| Compound | Space group | Case | Method | Remark | Result |
|---|---|---|---|---|---|
| C$_{22}$H$_{14}$N$_4$O$_4$ | P$\bar{1}$ | - | r2SCAN with spin–orbit coupling | - | E$_g$ (r2SCAN+SOC) 1.42 eV |
| CsMgI$_3$ | P6$_3$/mmc | - | r2SCAN+rVV10 | - | m$_e$* (∥ ab) 0.56 m_e; electron effective mass along c 0.50 m_e |
| MgCd$_2$ZnTe$_4$ | Pmm2 | Na-on-Mg substitution ($\mathrm{Na_{Mg}}$), 1 of 4 replaced | HSE | doubtful: it includes the strain energy of another functional's geometry | substitution energy 1.65 eV |
| orthorhombic TaNi$_3$(001) on top of cubic GeTe(111) | - | - | r2SCAN+rVV10 | - | shortest film–substrate distance 2.24 Å; potential step due to the interface dipole 0.68 eV |